Simulation summary

DFT-HSE06 gives ZnAlSiN3 [P21] a computed electronic band gap of 5.06 eV.
r2SCAN with spin–orbit coupling gives cesium silver bromide (CsAgBr6) [P-1] a spin-orbit-induced spin splitting in the valence band of 0.00 meV, a valence-band spin-splitting strength α_v of 0.00 eV Å, a spin splitting of the conduction band of 0.00 meV and a spin-splitting parameter α of the conduction band of 0.00 eV Å.
r2SCAN+rVV10 predicts that RuOI2 [Immm] has an atomic volume of 24.4 Å3/atom.
r2SCAN+rVV10 with HSE06 band edges predicts that InGaP2(100) [zincblende (110)] on Ag2SeO4(011) has a valence band offset of the film with respect to the substrate of 1.29 eV and a conduction band offset of the film with respect to the substrate of 1.04 eV.